Computed values

Compound	Symmetry	Theory	Remark	Result
RbYMo2O6	No. 123	PBE	-	unit cell volume (Z = 1) 125.9 Å³
Zr2Nb2In	No. 139	r²SCAN	-	conventional cell volume (30 atoms) 626.1 Å³
Cu2HgSn2O4	No. 6	r2SCAN+rVV10	-	volume of the conventional unit cell (72 atoms) 968.4 Å³
KLaHfZrO6	No. 8	r²SCAN	-	volume of the conventional unit cell 377.0 Å³; number of formula units Z 2
HfZr3N4	Pm-3m	r2SCAN+rVV10	-	unit cell volume 94.96 Å³; number of formula units Z 1
NaCoS2	No. 15	r²SCAN	-	unit cell volume (Z = 4) 327.7 Å³
MgGa2As2	Cmmm	LDA	-	cell volume V 195.4 Å³; number of formula units Z 2; volume per atom 19.54 Å³
TaTiMoRh	No. 99	SCAN	-	unit cell volume 61.97 Å³; number of formula units Z 1
YCo2Sn	No. 225	MACE-MPA-0 (machine-learned potential)	-	unit cell volume (Z = 4) 268.5 Å³
Ba4PtAu	C2/m	r2SCAN+rVV10	-	cell volume V (12 atoms) 559.4 Å³
PbPu(BO3)2	R-3	r²SCAN	-	unit cell volume (hexagonal axes) 403.5 Å³; number of formula units Z 3; volume per atom 13.45 Å³
Zr2(PO4)2(SO4)	No. 9	r²SCAN	-	volume of the conventional unit cell (68 atoms) 1048 Å³
Rb2GeClI3	No. 71	PBEsol	-	cell volume (14 atoms) 548.3 Å³
Mg8PdPt2	No. 71	r²SCAN	-	unit cell volume (Z = 2) 398.4 Å³
Zr3NbC4	No. 166	PET-OMat-S (machine-learned potential)	-	volume of the conventional unit cell (hexagonal axes, Z = 3) 302.2 Å³
Ba3Zn3N4	No. 12	r²SCAN	-	unit cell volume 454.0 Å³; number of formula units Z 2
SrSiO3	Pm-3m	r²SCAN	-	volume of the conventional unit cell (Z = 1) 48.95 Å³
Zr2GaC	No. 160	PET-OMat-S (machine-learned potential)	-	unit cell volume (hexagonal axes) 206.0 Å³; number of atoms in the cell 12
C32H26O2	No. 2	r2SCAN+rVV10	-	cell volume 555.0 Å³; number of atoms in the cell 60
PtCuAl	No. 44	LDA	-	unit cell volume 78.36 Å³; number of atoms in the cell 6
ZrRuP	Pnma	r²SCAN	-	volume of the unit cell (12 atoms) 183.1 Å³
MgZn2S2Te	No. 44	r²SCAN	-	unit cell volume 282.5 Å³; number of atoms in the cell 12
KIrTe2	No. 12	PBEsol	-	cell volume 222.2 Å³; number of atoms in the cell 8
Ba5NiBi3	No. 193	r²SCAN	-	unit cell volume (18 atoms) 732.2 Å³
ullmannite-type IrBiS	-	r²SCAN	-	volume of the unit cell 237.2 Å³; number of atoms in the cell 12
NbAlB4	No. 47	MACE-MPA-0 (machine-learned potential)	-	conventional cell volume (6 atoms) 53.47 Å³
Ru3Al2Si3	No. 2	r²SCAN	-	volume of the conventional unit cell 222.7 Å³; number of atoms in the cell 16
Tl2CoNp3O12	P-1	r2SCAN+U	-	volume of the unit cell (18 atoms) 318.1 Å³; volume per atom 17.67 Å³
LaMn6O12	R-3	r2SCAN+U	-	unit cell volume (hexagonal axes) 596.2 Å³; number of atoms in the cell 57; volume per atom 10.46 Å³
BiSbTe3	Pmn21	rVV10	-	unit cell volume (20 atoms) 713.7 Å³
BaSrZr2O6	No. 160	revTPSS	-	unit cell volume (hexagonal axes) 439.9 Å³; number of formula units Z 3; volume per atom 14.66 Å³
BaMn2PbGe	No. 63	HSE06	not the ground state; doubtful	conventional cell volume (Z = 4) 524.7 Å³